DFT results

When Rb3AgMn2Cl9 [P-3m1] is calculated with r2SCAN+U+rVV10, the energy of formation is -1.7 eV/atom.

When MgRh₃B [Amm2, No. 38] is calculated with r²SCAN, the energy of formation is -0.4 eV/atom.

We ran r²SCAN on CaCu2In3 [Cmcm] and found that its colour CIELAB (L*) is 86, its colour CIELAB (a*) is -1, its colour CIELAB (b*) is 0.00 and its colour CIELAB (C*) is 1.

We ran r²SCAN on SrTl₃ [Pm3̄m, No. 221] and found that its field gradient Vzz (Sr) is 0.00 ×10²¹ V/m², its field gradient Vzz (Tl) is 16.2 ×10²¹ V/m² and its field gradient's asymmetry (Tl) is 0.00.

When La₂ScSn₂ [Immm, No. 71] is calculated with SevenNet-l3i5 (machine-learned potential) (remark: without LO-TO splitting), the top optical phonon is 162 cm-1.

We ran vdW-DF-cx on ZrNb₂Si₂ [P4/mbm, No. 127] and found that its density of states within about 0.2 eV of the Fermi level is 0.273 states/eV per atom.

We ran r2SCAN with spin–orbit coupling on Ba₂TiOF₆ [Cc, No. 9] and found that its valence spin splitting is 1 meV and its conduction spin splitting is 0.00 meV.

We ran r2SCAN shifted to the HSE06 gap on double perovskite Gd₂MgTiO₆ and found that its refractive index at 589 nm (at 18° from c) is 2.11, its refractive index at 589 nm (along b) is 2.15 and its refractive index at 589 nm (at 16° from a) is 2.15.

When CuAgZn6 [P4/mmm] is calculated with r²SCAN, the permittivity at 633 nm (ε1) is -15 and the permittivity at 633 nm (ε2) is 32.

We ran r2SCAN+rVV10 on HgSnBi2 [Pmmn] and found that its energy of formation is 0.1 eV/atom.

We ran HSE06 on TiNbMoGa [P4mm, No. 99] and found that its energy of formation is -0.4 eV/atom.

When ZnBi₂F₈ [C2/m, No. 12] is calculated with WC, the calculated smallest direct gap is 4.423 eV.